Calculated properties

Y<sub>2</sub>Sc<sub>2</sub>Sn<sub>2</sub>O in I4/mmm, tetragonal
functional: r2SCAN
on-site magnetic moment m_Y: 0.16 μ_B
on-site magnetic moment m_Sc: 0.16 μ_B
on-site magnetic moment m_Sn: -0.04 μ_B

hexagonal delafossite CuScO<sub>2</sub>
functional: r2SCAN
specific heat capacity at 300 K: 0.561 kJ/(kg K)